crystal	space group	system	method	remark	result
CaEr$_{2}$Hg$_{6}$	P6/mmm	-	DFT (PBEsol)	4f moments left out	magnetic moment 0.00 μB per atom
NaLa$_{2}$TaO$_{6}$	R3	-	r2SCAN+rVV10	-	B$_{0}$ 83 GPa; elastic shear modulus 52 GPa; Young modulus 130 GPa
Sc3Ru3BAs2	P-62m	-	r2SCAN meta-GGA	-	V/N 14.9 Å3/atom
Ba$_{4}$Co$_{2}$Sc$_{2}$O$_{11}$	Cm	-	r2SCAN+U	-	V/N 15.1 Å3/atom
KRuO$_{3}$	Cmcm	-	DFT (PBE)	-	magnetic moment 0.00 μB per atom
TeSe$_{3}$	R-3c	-	r2SCAN meta-GGA	-	average nearest-neighbor distance ⟨d$_{NN}$⟩ 2.825 angstrom; a 7.072 angstrom; unit-cell edge length c 13.91 angstrom; average nearest-neighbor distance at the 2-coordinate Se site 2.825 angstrom
MnNiTe$_{2}$	R-3m	-	DFT (PBEsol)	-	formation energy from the elements 0.00 eV per atom
ZrGa	R-3m	-	r2SCAN meta-GGA	-	magnetic moment 0.00 μB per atom
NiGaF6	R-3	-	r2SCAN+U	-	maximum local magnetic moment 2.25 Bohr magnetons; J$_{s}$ 0.00 T; energy change from FM to the most stable non-FM ordering -4 meV per magnetic atom
AlB$_{3}$As$_{4}$	P-43m	-	PET-OMAD-S (machine-learned potential)	-	Hill shear modulus 71.04 GPa; E$_{VRH}$ 174.8 GPa; highest Γ-point phonon frequency of the simulation cell 639.1 cm⁻¹; mixing enthalpy with respect to F-43m AlAs and F-43m BAs 205.3 meV/atom; Poisson's ratio (Hill) 0.230; empirical Vickers hardness estimate 10.73 GPa
wurtzite ZnTe	P63mc	-3.6% biaxial strain in the (0001) plane	Stillinger-Weber (force field)	-	ΔE vs. the undeformed cell 22.81 meV/atom; half-trace of the in-plane stress tensor (compression negative) -4.162 GPa
TlYTe$_{2}$	R-3m	-	DFT (PBEsol)	-	bulk modulus K 36 GPa
Ba$_{2}$SmBiO$_{6}$	P2$_{1}$/c	-	DFT (PBE)	4f moments left out	magnetic moment 0.00 μB per atom
InGaSSe	P6$_{3}$mc	2D sheet, 1 layer	MACE-MPA-0+D3(BJ) (machine-learned potential)	-	cleaving energy 0.32 J m-2
Si4Ge3C	P-43m	-	DFT-LDA	-	density of states within about 0.4 eV of the Fermi energy 0.079 states/eV per atom
TaMoS$_{4}$	P-6m2	-	r2SCAN+D3(BJ)-ATM	-	lowest optical phonon frequency at Γ (imaginary shown as negative) 23.89 cm⁻¹
K$_{2}$IrTa$_{2}$O$_{9}$	P-3m1	-	r2SCAN meta-GGA	-	maximum local magnetic moment 0.95 Bohr magnetons; J$_{s}$ 0.00 T; magnitude of the spin polarization at the Fermi level 0.0 %; energy change from FM to the most stable non-FM ordering -140.8 meV per magnetic atom
luzonite Ga$_{3}$AlAs$_{4}$	P-43m	-	DFT (PBEsol)	-	lowest optical phonon frequency at Γ (imaginary shown as negative) 69.08 cm⁻¹; direction-averaged lattice contribution to the thermal conductivity at 300 K 29.36 W/(m K); average lattice thermal conductivity of the isotopically pure crystal at 300 K 29.83 W/(m K)
CsSbI$_{4}$	Cmcm	-	r2SCAN meta-GGA	-	effective mass of electrons 0.14 m0
Li$_{2}$YbO$_{2}$	P-3m1	-	r2SCAN meta-GGA	-	V/N 10.5 Å3/atom
LiMn$_{2}$O$_{3}$(OH)$_{3}$	Cm	-	r2SCAN+rVV10	-	computed min. direct gap 2.79 eV
hexagonal Sb$_{2}$Te	-	-	r2SCAN+D4	-	V/N 32.0 Å3/atom
WMoO6	Pc	-	r2SCAN+rVV10	-	computed min. direct gap 2.38 eV
NiAs-type PtSn	P6$_{3}$/mmc	-	DFT (PBEsol)	-	minimum eigenvalue of the electron-phonon resistivity tensor ρ$_{e}$-ph at 300 K 6.24 uOhm cm; electrical resistivity anisotropy ratio (max/min) 2.29; electrical resistivity of a square nanowire 8 nm wide at 300 K 16.1 uOhm cm